Calculated properties

crystal; symmetry; method; unit-cell volume (Z = 2) [Å³]
LuInSn₂; P4/nmm, tetragonal; r²SCAN; 196.6